First-principles data

r²SCAN+U gives K2MnV2O7 in P-421m a magnetic moment of 0.00 μB per formula unit.
HSE gives Hf₂TiCrN₄ in Cmmm (remark: doubtful; another spin order may be lower) a magnetic moment of 0.95 μB/formula unit.
HSE predicts that CsK₃F₄ in R3̄m has a total magnetic moment of 0.00 μB per formula unit.
PW91 gives Cr₂PAs in P6̄m2 (remark: another spin order may be lower) a net magnetic moment of 4.38 μB per formula unit.
r²SCAN predicts that GdBiO₃ in P6₃/mmc has a magnetic moment of 0.00 μB/formula unit.
r²SCAN gives FeGa₃O₆ in Cm a net magnetic moment of 0.00 μB per formula unit.
GGA-PBE gives CsCu₃S₂ in P3̄m1 a total spin moment of 0.00 μB per formula unit.
r²SCAN+rVV10 gives Cs₃SeS₄ in C2 a total spin moment of 0.00 μB per formula unit.
HSE predicts that RbLu₂NbO₆ in C2/m has a magnetic moment per formula unit of 0.00 μB.
r²SCAN predicts that MgAuF₆ in C2/c has a net magnetic moment of 0.00 μB/formula unit.
r²SCAN predicts that Tl2Sb2TeSe3 in R3m has a magnetic moment per formula unit of 0.00 μB.
r²SCAN predicts that MnSc₂UHfN₅ in Cm has a magnetic moment of 0.00 μB/formula unit.